Compound  Theory  Shortest distance across [Å]
film of I4_1md NbAs(001) on Pbcn Mo2C(111)  r2SCAN+rVV10  2.19